r2SCAN+rVV10 predicts that GeH6K2Sn (space group #6) has a unit cell volume of 172.5 Å³ and a number of formula units Z of 1.
PET-OMAD-S (machine-learned potential) gives tetragonal scheelite BiO4V (space group #88) a unit cell volume of 301.8 Å³, a number of atoms in the cell of 24 and a volume per atom of 12.57 Å³.
r2SCAN gives La2PbPd2 (space group #127) a unit cell volume of 253.0 Å³ and a number of formula units Z of 2.
SevenNet-0 (machine-learned potential) gives AlAsAuI (space group #160) a unit cell volume (hexagonal axes, Z = 3) of 337.4 Å³.
r2SCAN+U predicts that rutile F2Mn has a unit cell volume of 79.26 Å³ and a number of atoms in the cell of 6.
PBEsol predicts that wolframite-type MgWO4 (space group P2/c) has a unit cell volume of 131.4 Å³ and a number of formula units Z of 2.
PBEsol predicts that SrAuIn (space group Pnma) has a unit cell volume of 306.0 Å³ and a number of formula units Z of 4.
PBEsol predicts that SiTi3 (space group #225) has a unit cell volume of 240.2 Å³ and a number of formula units Z of 4.
PBE predicts that CoF8Mn2Zn (space group #71) has a unit cell volume of 307.7 Å³ and a number of atoms in the cell of 24.
LDA predicts that Cd3SeTe4Zn2 (space group #119) has a unit cell volume of 580.5 Å³ and a number of formula units Z of 2.
SevenNet-0 (machine-learned potential) gives Ge2HfO8Zr (space group #3) a unit cell volume of 151.5 Å³ and a number of formula units Z of 1.
PET-OMAD-S (machine-learned potential) predicts that Ge3Pt4Si (space group #6) has a unit cell volume of 126.6 Å³, a number of formula units Z of 1 and a volume per atom of 15.82 Å³.
PBEsol predicts that Cu2GaTe4Zn (space group #39) has a unit cell volume (Z = 4) of 842.8 Å³.
r2SCAN predicts that ullmannite (NiSSb) has a unit cell volume (Z = 4) of 208.9 Å³.
PBEsol predicts that LaYTa2O8 (space group C2) has a unit cell volume of 307.2 Å³ and a number of formula units Z of 2.
r2SCAN+U gives MgO2V (space group #141) a unit cell volume (Z = 4) of 155.5 Å³ and a volume per atom of 9.720 Å³.